DFT results

[DFT (r2SCAN)] HfVS4 (space group I-4), magnetic moments reversed on every other (001) plane (remark: doubtful: the average over energy may be far from the value at the Fermi level itself, and can even change the other way): density of electronic states g(E) within roughly 0.4 eV on either side of the Fermi level = 0.278 states/eV per atom
[DFT (r2SCAN)] Sn2Cu2NiSb2 (space group Cm): density of electronic states g(E) within roughly 0.4 eV on either side of the Fermi level = 0.383 states/eV per atom
[DFT (LDA)] Ir (space group I4/mmm), Nb_{Ir} center, 1 of 36 replaced: density of electronic states g(E) within roughly 0.4 eV on either side of the Fermi level = 0.935 states/eV per atom
[r²SCAN+SOC] Mo5W4Nb (space group P4/mmm): density of electronic states g(E) within roughly 0.4 eV on either side of the Fermi level = 0.480 states/eV per atom